Computed values

Within r2SCAN, FeZr2S4 (space group Cm) is found to have a magnetic moment per formula unit of 0.00 μB. NiRuS4 (space group No. 14) was studied in r2SCAN, where its magnetic moment per formula unit equals 0.00 μB. Within r2SCAN+U, Ra2MnGe2O7 (space group P-421m) is found to have a magnetic moment per formula unit of 0.00 μB. Au2C9Ta11 (space group No. 160) was studied in r2SCAN, where its magnetic moment per formula unit equals 0.00 μB. Within r2SCAN, Rh3NiGa2 (space group P4/mmm) is found to have a magnetic moment per formula unit of 1.87 μB. Within rVV10, CrGa2O4 (space group P-3m1) (remark: another spin order may be lower) is found to have a magnetic moment per formula unit of 3.39 μB. Within HSE06, Zr2N2Te (space group P63/mmc) is found to have a magnetic moment per formula unit of 0.00 μB. Within rVV10, ZrTa2VS8 (space group P2/m) (remark: another spin order may be lower) is found to have a magnetic moment per formula unit of 1.81 μB. FeLi2Na3O4 (space group No. 31) was studied in r2SCAN (remark: another spin order may be lower), where its magnetic moment per formula unit equals 5.0 μB. La6Co2Ru (space group C2/m) was studied in r2SCAN, where its magnetic moment per formula unit equals 0.00 μB. Within r2SCAN, AlGa3Ge4Li4 (space group No. 186) is found to have a magnetic moment per formula unit of 0.00 μB. FeO2Sr (space group No. 123) was studied in WC (remark: other calculations of this phase find no net moment), where its magnetic moment per formula unit equals 2.91 μB. Within PBE, AgIrLa2 (space group No. 225) is found to have a magnetic moment per formula unit of 0.00 μB. GaInN2 (space group No. 122) was studied in r2SCAN, where its magnetic moment per formula unit equals 0.00 μB. Within LDA, Nb3S8V (space group No. 25) (remark: another spin order may be lower) is found to have a magnetic moment per formula unit of 0.59 μB. LaPd4Sn12 (space group No. 204) was studied in r2SCAN, where its magnetic moment per formula unit equals 0.00 μB. Within r2SCAN, La2ThGa (space group Cmcm) is found to have a magnetic moment per formula unit of 0.00 μB. AgCuMnO3 (space group No. 52) was studied in r2SCAN (remark: another spin order may be lower), where its magnetic moment per formula unit equals 3.0 μB. Ba2CrNbOS5 (space group No. 107) was studied in LDA (remark: not the ground state), where its magnetic moment per formula unit equals 2.86 μB. GeF3 (space group P21) was studied in r2SCAN, where its magnetic moment per formula unit equals 0.00 μB. AlCu3Ti2 (space group No. 65) was studied in PBEsol (remark: another spin order may be lower), where its magnetic moment per formula unit equals 1.27 μB. Within r2SCAN+U, Mn6NaO12P (space group No. 142) is found to have a magnetic moment per formula unit of 24.0 μB. Within r2SCAN+U, Cr9(PO4)8 (space group P-1) is found to have a magnetic moment per formula unit of 22.00 μB. Within HSE06, AgFe2SbTe4 (space group No. 121) (remark: not the ground state) is found to have a magnetic moment per formula unit of 8.0 μB. PPd5Sb (space group No. 123) was studied in r2SCAN, where its magnetic moment per formula unit equals 0.00 μB. Within AM05, Ag2NiO2Se2Sr2 (space group No. 139) is found to have a magnetic moment per formula unit of 0.39 μB. Co3Ni2 (space group No. 166) was studied in HSE06, where its magnetic moment per formula unit equals 7.50 μB. Within HSE06, ORa3Si (space group No. 62) is found to have a magnetic moment per formula unit of 0.00 μB. Within PBE, MnZn (space group No. 221) (remark: other calculations of this phase find no net moment) is found to have a magnetic moment per formula unit of 2.77 μB. Within r2SCAN, Y2MgS3 (space group P-3m1) is found to have a magnetic moment per formula unit of 0.00 μB. Hf3SSi6Ta2 (space group No. 59) was studied in r2SCAN, where its magnetic moment per formula unit equals 0.00 μB. BiNb6Sn (space group No. 200) was studied in r2SCAN, where its magnetic moment per formula unit equals 0.00 μB.